{"compound": "ScAgAuZn", "space_group": "F-43m", "method": "r²SCAN", "ε2^inter(0.5 eV)": 50, "ε2^inter(0.75 eV)": 47, "ε2^inter(1 eV)": 41, "ε2^inter(1.25 eV)": 23, "ε2^inter(1.5 eV)": 13, "ε2^inter(2 eV)": 6.4}
{"compound": "hexagonal WC(10-10) grown on cubic In2O3(110)", "method": "r2SCAN+rVV10", "minimum interfacial distance [Å]": 1.38, "interface dipole [eV]": 1.29}
{"compound": "wurtzite GaAs", "space_group": "P63mc", "system": "O on As's site, in the growth that favours it most", "method": "r2SCAN with HSE06 band edges", "remark": "further charges may be stable", "defect formation energy E^f for a mid-gap Fermi level [eV]": 2.30}
{"compound": "Sr2Pd2Ga", "space_group": "Fdd2, no. 43", "method": "r²SCAN", "calculated energy band gap [eV]": 0.00}
{"compound": "LiAsSe2", "space_group": "R3m, no. 160", "method": "PBEsol", "CBM effective mass [mₑ]": 0.16}
{"compound": "InGaBi2", "space_group": "I-42d", "method": "PBEsol", "volume [Å³/atom]": 34.7}
{"compound": "bcc Fe", "space_group": "Im-3m, no. 229", "system": "neutral lattice vacancy (V_Fe), Fe-rich", "expt.": "Fe (α, Im-3m): vacancy formation energy 1.61 eV", "method": "r²SCAN", "formation energy E_f [eV]": 2.01}
{"compound": "a-O-Y (40 at.% Y, balance O)", "system": "Be at the Y position (Be_Y), mean across sites", "method": "r²SCAN", "remark": "the same calculation in HSE06 failed its lab check; a learned potential made the glass", "(0/-) acceptor level above the valence band [eV]": 0.33}
{"compound": "Ti6PbTe (2 1 0) surface", "space_group": "Pm-3, no. 200", "method": "r2SCAN+rVV10", "surface energy γ [J/m²]": 1.75}
{"compound": "BaSrAg2Te2F2", "space_group": "P4mm, no. 99", "system": "Te monovacancy (V_Te), 1a site at x = 0, y = 0, z = 0.81, growth conditions giving the lowest defect formation energy", "method": "r2SCAN with HSE06 band edges", "remark": "further charges may be stable", "formation energy at the VBM for charge state +2 [eV]": 0.91, "formation energy at the VBM for charge state +1 [eV]": 1.51, "formation energy at the VBM for charge state 0 [eV]": 1.99, "formation energy at the VBM for charge state -1 [eV]": 3.98, "formation energy at the VBM for charge state -2 [eV]": 6.13, "formation energy at the VBM for charge state -3 [eV]": 8.53}
{"compound": "La4Bi2AsP", "space_group": "P2/m, no. 10", "method": "r2SCAN+rVV10", "σ_abs/V for a small spherical nanoparticle in water at λ = 400–700 nm [μm²/μm³]": 10, "σ_abs/V for a small spherical nanoparticle in water at λ = 700–1350 nm [μm²/μm³]": 5.6}
{"compound": "Mg2RhBi2", "space_group": "I41/amd, no. 141", "method": "r2SCAN+rVV10", "principal EFG component Vzz at the Mg site [×10²¹ V/m²]": -2.67, "EFG asymmetry (Mg)": 0.01, "magnitude of CQ(Mg) [MHz]": 12.9, "highest zero-field quadrupole resonance frequency of the Mg nuclei [MHz]": 3.86, "principal EFG component Vzz at the Rh site [×10²¹ V/m²]": 2.06, "EFG asymmetry (Rh)": 0.00}
{"compound": "La7Os4C9", "space_group": "C2/m, no. 12", "method": "r²SCAN", "remark": "metallic, and in good metals electrons carry most of the heat", "ratio of bulk to shear moduli (K/G)": 2.27, "longitudinal acoustic velocity [km s⁻¹]": 4.54, "sound velocity vT (shear mode) [km s⁻¹]": 2.39, "average sound velocity [km s⁻¹]": 2.67, "Debye temperature [K]": 302, "κph,min [W m-1 K-1]": 0.75}
{"compound": "Ca2CdS3", "space_group": "Immm, no. 71", "method": "r2SCAN+D3(BJ)-ATM", "remark": "doubtful", "ε∞ (isotropic average)": 5.634, "long-wavelength index of refraction (isotropic average)": 2.374}
{"compound": "hexagonal TaSi2(0001) grown on rhombohedral ZnPtF6(01-12)", "method": "r2SCAN+rVV10", "minimum interfacial distance [Å]": 1.63, "interface dipole [eV]": -2.63}
{"compound": "Na2UF6", "space_group": "P-3, no. 147", "method": "r2SCAN+U shifted to the HSE06 gap", "direct-transition absorption onset at α = 1 × 10⁴ cm⁻¹ [eV]": 4.48, "calculated absorption threshold measured from the band-gap energy [eV]": 0.77, "direct-transition absorption onset at α = 10 × 10⁴ cm⁻¹ [eV]": 6.93, "direct optical absorption coefficient α at λ = 589 nm [per μm]": 0.00, "maximum theoretical PV efficiency for a 0.5-micrometer-thick absorber (direct absorption only) [%]": 0.0}